KCuS [Pnma], P on S's site by r2SCAN+rVV10 with HSE06 band edges -> E(0/-) - E_VBM 1.67 eV, E_CBM - E(0/-) 1.27 eV
γ-B, H interstitial (H_{i}) by HSE06 (remark: further charges may be stable) -> E(+/-) - E_VBM 2.16 eV, E_CBM - E(+/-) 0.06 eV
FrCl5 [C2/m] by r2SCAN+rVV10 -> m_e* 0.57 m0
GaRuFeHf [I-4m2] by r²SCAN -> absolute value of the spin moment μ_S at the Fe site (SOC included) 2.00 μB
MgHfO3 [R3c] by r²SCAN -> n_o 1.968, n_c 1.942
(VO)2(SeO3)2·5H2O [C2/c] by r2SCAN+U+rVV10 -> number of 2p electrons per oxygen atom in filled states 4.9, O 2p-band center vs. VBM (occupied states) -4.19 eV
C5H11NNiO7S [P21] by r2SCAN+rVV10 -> hole effective mass at 13° from the a axis 5.9 m0, hole effective mass along the b axis 5.9 m0, effective hole mass along a direction tilted 13° from the normal to the a–b plane 16 m0
Pd4La2Ge3As [P-4m2] by r²SCAN (remark: metallic, and in good metals electrons carry most of the heat) -> ratio of bulk modulus to shear modulus 3.68, longitudinal acoustic velocity 4.30 km/s, sound velocity v_T (shear mode) 1.92 km/s, Debye sound velocity v_D 2.17 km/s, θ_D 240 K, minimum lattice thermal conductivity 0.62 W/m-K
InCuY2 [P4/mmm] by PBEsol -> ab-plane ρ × λ 15.57 10⁻¹⁶ Ω m², (ρλ)_c 14.93 10⁻¹⁶ Ω m², Hill-averaged Poisson ratio 0.293, polycrystalline P-wave velocity 4.219 km/s, polycrystalline shear wave velocity 2.284 km/s, Debye temperature from elastic constants 267.4 K
MoO2 [Pa-3], constrained to the RuO2 lattice by HSE06 -> N(E) within ~0.4 eV of E_F 0.127 states/eV per atom, spin polarization P close to the Fermi level 99.71 %, max. atomic spin moment m_s 1.893 μB
Rb2LaHgF8 [P-1] by r²SCAN -> formation energy per atom -2.91 eV atom⁻¹
cubic Laves phase Be2Cu by r²SCAN -> maximum phonon energy 110 meV
Ba2SbBr [R-3m] by PET-OMAD-S (machine-learned potential) -> softest optical mode frequency at q = 0 (negative if unstable) 62.18 cm^-1, isotropic average of the lattice thermal conductivity tensor at 300 K 1.073 W/m-K, κ_L (⊥ c, 300 K) 1.254 W/m-K, κ_ph ∥ c at 300 K 0.712 W/m-K, directionally averaged lattice thermal conductivity at 300 K without isotope scattering 1.076 W/m-K
MoHfN2 [Pnma], dilute O on the N site (O_{N}) by r²SCAN -> enthalpy of solution at saturation 1.96 eV, change in volume on solute incorporation 0.9 Å³ per solute atom
BaO2 [Pnma] by r²SCAN -> clamped-ion dielectric permittivity ε(∞) 3.50, lattice contribution to the permittivity ε_latt 12.6, index of refraction 1.87, optical birefringence 0.058, sub-gap reflectivity R 0.092, α_el 5.42 Å³ per formula unit; vs observed: BaO2 (I4/mmm): refractive index = 1.775 (at 589 nm, middle principal value)
Cu3MgY2Ge4 [P-4m2] by r²SCAN -> real part ε_1 of the complex permittivity for 633 nm light 1.3, imaginary part of the relative permittivity at 633 nm 22